{"formula": "AgInTe2", "sg": "P3m1", "xc": "GGA-PBEsol", "volume of the unit cell [Å³]": 132.9, "number of atoms in the cell": 4, "volume per atom [Å³]": 33.21}
{"formula": "cubic AlAgTa6", "sg": "Pm-3", "xc": "EAM (force field)", "volume of the unit cell [Å³]": 149.4, "number of formula units Z": 1}
{"formula": "triclinic V3CeO9", "sg": "P-1", "xc": "r2SCAN meta-GGA", "volume of the unit cell [Å³]": 670.8, "number of atoms in the cell": 52, "volume per atom [Å³]": 12.90}
{"formula": "Y3Ir2PdIn3", "sg": "P-62m", "xc": "r2SCAN meta-GGA", "volume of the unit cell (Z = 1) [Å³]": 191.7}